Simulation summary

strontium hydride chloride (SrHCl) (P4/nmm)
functional: PBEsol
unit cell volume: 113.1 Å³
number of atoms in the cell: 6

intermetallic Er₂Ni₂Sn (P4/mbm)
functional: r²SCAN
unit-cell volume: 189.9 Å³
number of formula units Z: 2
volume per atom: 18.99 Å³

GdPt₂Ge₂ (gadolinium platinum germanide) (P4/nmm)
functional: r²SCAN
volume of the unit cell (Z = 2): 185.9 Å³

K₂LiBiCl₆ (potassium lithium bismuth chloride) (P4/mmm)
functional: PET-OMat-S (machine-learned potential)
cell volume V: 316.6 Å³
number of formula units Z: 1

Ga₄N₃As (P3m1)
functional: BEEF-vdW
cell volume V: 115.9 Å³
number of formula units Z: 1

ordered Ta₀.₅Nb₀.₅P (Imm2)
functional: PBE
cell volume V (8 atoms): 127.5 Å³

Fr₄TlBr₅ (francium thallium bromide) (I4)
functional: PBEsol
unit cell volume (Z = 2): 929.9 Å³

TaSbV₂O₁₀ (Amm2)
functional: PBEsol+U
unit cell volume (Z = 2): 427.1 Å³

Y₄Ta₃NbO₁₆ (yttrium tantalum niobium oxide) (C2)
functional: PBEsol
unit-cell volume: 580.0 Å³
number of formula units Z: 2
volume per atom: 12.08 Å³

HfZrGe2O8 (Cm)
functional: PBEsol
cell volume V: 303.9 Å³
number of formula units Z: 2

RbCuO (rubidium copper oxide) (I4/mmm)
functional: r2SCAN+U
volume of the unit cell (Z = 8): 522.0 Å³

intermetallic Hf₅Nb (Cm)
functional: PET-OMAD-S (machine-learned potential)
unit-cell volume: 252.4 Å³
number of atoms in the cell: 12

Fr₂YInI₆ (francium yttrium indium iodide) (Fm-3m)
functional: PET-MAD-S 1.6 (machine-learned potential)
unit cell volume (Z = 4): 2035 Å³

intermetallic AgAu₅Cu₁₀ (Immm)
functional: PET-MAD-S 1.6 (machine-learned potential)
volume of the conventional unit cell (32 atoms): 444.1 Å³

Mg14NbSn (Amm2)
functional: r²SCAN
conventional cell volume (Z = 2): 700.5 Å³
volume per atom: 21.89 Å³

CrRuP₂ (chromium ruthenium phosphide) (Cmc2₁)
functional: r²SCAN
unit cell volume: 431.4 Å³
number of formula units Z: 8

Li2AgBiO4 (C2/m)
functional: r²SCAN
cell volume (Z = 2): 218.6 Å³
volume per atom: 13.66 Å³

intermetallic Sc₄CuAgAl₂ (P4/mmm)
functional: LDA
unit cell volume: 144.9 Å³
number of atoms in the cell: 8

In₃ScAl₂Sb₆ (indium scandium aluminum antimonide) (Pmm2)
functional: HSE06
cell volume: 398.3 Å³
number of atoms in the cell: 12
volume per atom: 33.20 Å³

InAl₅NAs₅ (Pmm2)
functional: SevenNet-l3i5+D3(BJ) (machine-learned potential)
cell volume: 253.5 Å³
number of atoms in the cell: 12
volume per atom: 21.13 Å³

Li2Ga2SeTe3 (C2)
functional: HSE06
unit cell volume: 450.9 Å³
number of formula units Z: 2
volume per atom: 28.18 Å³

ordered Ga₀.₅Al₀.₅Sb (R3m)
functional: PBEsol
unit cell volume (hexagonal axes): 346.4 Å³
number of atoms in the cell: 12

intermetallic Be₈HfZr₃ (Fmmm)
functional: PBEsol+SOC
unit cell volume: 633.3 Å³
number of formula units Z: 4

intermetallic Ti₃Cu (Pm-3n)
functional: EAM (force field)
unit cell volume (Z = 2): 131.7 Å³
volume per atom: 16.46 Å³